DFT results

crystal  symmetry  case  theory  remark  result
K4CaSnSe2Te2  Pm  -  r2SCAN  -  min. optical phonon freq. at Γ (imag. as negative) 28.25 1/cm; average high-frequency dielectric constant 4.159; directionally averaged long-wavelength refractive index 2.039
CoGeS  P2_1/c  electron carriers  HSE06+SOC  -  Seebeck coefficient S at T = 900 K and doping concentration 1e+18 cm⁻³ 130 uV/K; Seebeck coefficient S at T = 900 K and doping concentration 1e+19 cm⁻³ 87 uV/K; Seebeck coefficient S at T = 900 K and doping concentration 1e+20 cm⁻³ -237 uV/K; Seebeck coefficient S at T = 900 K and doping concentration 1e+21 cm⁻³ -193 uV/K
Tl4Sc3USe8  R-3m  -  r2SCAN+rVV10  -  energy above the convex hull 18 meV per atom; cohesive energy per atom 4.48 eV atom⁻¹; theoretical density 7.07 g/cm³; heat of formation with spin-orbit effects included -1.335 eV atom⁻¹
Ba3Au2Al9  Immm  -  r2SCAN  -  plasma energy 2.96 eV; Fermi-surface rms average of v_F 5.40 ×10⁵ m/s; ρλ 32.7 ×10⁻¹⁶ Ω m²; ω_p,min 2.60 eV; maximum Drude plasma frequency 3.25 eV; resistivity scaling figure of merit ρλ for the best axis 26.9 ×10⁻¹⁶ Ω m²
CsGaS2-mC16  C2/c  -  HSE06  -  theoretical minimum vertical gap between the valence and conduction bands 4.30 eV; theoretical band gap with SOC 4.29 eV
magnesium thioaluminate  R-3m  Sc_Mg  r2SCAN+rVV10 with HSE06 band edges  -  (1+/1−) transition level above the valence band 2.53 eV; (1+/1−) transition level below the conduction band 0.45 eV
Al6Ge5  R-3c  hole transport  HSE06+SOC  -  max. power factor/τ (Seebeck magnitude ≥ 100 μV/K, T = 300 K) 5.1 ×10¹⁰ W/(m K² s)
CaYPt2In4  Amm2  -  r2SCAN  -  shear modulus 37.4 GPa; modulus of elasticity 98.2 GPa; negative ratio of transverse to axial strain 0.31; theoretical density 9.10 g/cm³; bulk modulus −V(∂P/∂V) 87.6 GPa; universal anisotropy 1.0
Mg2RuH6  Fm-3m  (111) face, 15.2 Å thick film  r2SCAN  -  surface energy σ 0.54 J/m²
Rb2TlAcF8  P2/m  -  r2SCAN  -  NN Tl–F separation 2.15 Å; NN Ac–F separation 2.47 Å; NN Rb–F separation 2.77 Å
C10H13BiI2O2  C2/c  -  HSE06  -  theoretical band gap E_g 3.61 eV
MgZn5Be4S10  Cm  (110) face  r2SCAN  -  surface energy σ 0.66 J/m²
Mg2Cd2S3Se  P4/mmm  -  MACE-MPA-0 (machine-learned potential)  -  Voigt–Reuss–Hill shear modulus 36.01 GPa; Young's modulus (Voigt–Reuss–Hill average) 92.41 GPa; single-crystal elastic constant C11 122.5 GPa; single-crystal elastic constant C12 46.36 GPa; single-crystal elastic constant C13 46.19 GPa; single-crystal elastic constant C33 116.5 GPa
LiCuMgSiSe2S2  P-421m  -  r2SCAN  -  ΔE_f -0.96 eV atom⁻¹
ordered PtGe0.75Si0.25  Pm  -  r2SCAN  -  platinum 5d occupation number per atom 8.9; centre of gravity of the occupied Pt 5d states with respect to the Fermi energy -4.56 eV; germanium 4s occupation number per atom 1.5; centre of gravity of the occupied Ge 4s states with respect to the Fermi energy -9.56 eV; germanium 4p occupation number per atom 2.7; centre of gravity of the occupied Ge 4p states with respect to the Fermi energy -4.82 eV
Sr2SbCl  I4_1/amd  -  r2SCAN+rVV10  -  11 component of the elastic stiffness tensor in Voigt notation 85.0 GPa; 12 component of the elastic stiffness tensor in Voigt notation 11.1 GPa; 13 component of the elastic stiffness tensor in Voigt notation 10.6 GPa; 33 component of the elastic stiffness tensor in Voigt notation 48.0 GPa; 44 component of the elastic stiffness tensor in Voigt notation 14.1 GPa; 66 component of the elastic stiffness tensor in Voigt notation 15.6 GPa
D019 WIr3  -  -  PBEsol+SOC  -  plasma frequency along the a axis 4.4 eV; ħω_p,c 4.8 eV
hexagonal PtSn(10-11) on orthorhombic Ag3PSe4(010)  -  -  r2SCAN+rVV10 with HSE06 band edges  this method failed a lab check: a barrier's change between two metals on one substrate  barrier height Φ_Bn 0.62 eV; barrier height Φ_Bp 0.71 eV
ordered Ge0.5Si0.5S2  P-4m2  -  r2SCAN+rVV10  -  volume per atom 21.5 Å³ per atom
silver metagermanate  P2_12_12_1  -  HSE06+SOC  -  ratio of a-axis electrical conductivity to relaxation time at 900 K without doping 0.0033 ×10¹⁸ per Ω m s; intrinsic electrical conductivity in the b direction divided by the relaxation time at 900 K 0.0025 ×10¹⁸ per Ω m s; σ_c/τ (undoped, 900 K) 0.0037 ×10¹⁸ per Ω m s
amorphous HfO2–TiO2–MgO (57 mol% HfO2, 23 mol% TiO2, 20 mol% MgO)  -  -  r2SCAN+rVV10  a learned potential made the glass  mass per unit volume 7.29 g/cm³
VPO4·H2O  C2/c  -  r2SCAN+U  -  electron density-of-states effective mass 7.3 m₀; N_C (300 K) 4.9e+20 cm⁻³; energy of the next same-spin conduction band above the lowest conduction band 0.00 eV; spin splitting between the conduction band edges 1.30 eV; hole effective mass m_p* 14 m₀; density of states effective mass of holes 12 m₀
elemental silicon  -  Li_i–Pt_Si  HSE06  shallow levels aren't counted  highest stable charge state 1 e; most negative thermodynamically stable charge state -1 e
SnGe3Si10  R3m  neutral Sn-on-Si antisite (site 9 of 10), 42-atom cell, from the pure elements  r2SCAN  -  defect formation enthalpy ΔH_f 0.36 eV
Mn3PS8  R-3m  T/K = 300  r2SCAN+rVV10  -  median v_g of heat-carrying phonons along the κ_max direction 3.1 km/s; median relaxation time τ of the heat carriers in the direction of maximum thermal conductivity 19 ps
YSb5O12  R-3m  -  r2SCAN  -  energy above the convex hull 39 meV per atom; cohesive energy per atom 4.67 eV atom⁻¹; theoretical density 6.06 g/cm³; heat of formation with spin-orbit effects included -1.825 eV atom⁻¹
Ba2CdTe3  Pnma  -  r2SCAN+rVV10  -  average atomic basin volume of barium from Bader analysis 29.4 Å³; average atomic basin volume of cadmium from Bader analysis 22.7 Å³; average atomic basin volume of tellurium from Bader analysis 47.6 Å³
chalcopyrite cadmium tin diphosphide  -  -  r2SCAN+rVV10 and r2SCAN  -  strongest infrared line wavenumber 311 1/cm; I_IR of the strongest band 453 km/mol; IR intensity summed over all modes 1354 km/mol; highest polar LO phonon frequency 360 1/cm
C12H28O4P2S4  P-1  -  HSE06  -  theoretical band gap E_g 4.21 eV
RbCuMnS2  I-4m2  -  r2SCAN  -  Neel temperature 238 K; molecular-field ordering temperature 569 K; Θ_CW -542 K; magnon bandwidth W 64 meV; spin-wave velocity v_sw (maximum) 26 km/s; minimum spin-wave velocity 0.70 km/s
Ba2SbO2SI  P2_1/m  -  r2SCAN+rVV10  -  ΔE_f -2.22 eV atom⁻¹
MgSi2B12  Pnma  T/K = 300  r2SCAN  -  heat-carrier mean free path (median) 190 nm; median heat-carrier speed 7.2 km/s; median lifetime of heat-carrying phonons 22 ps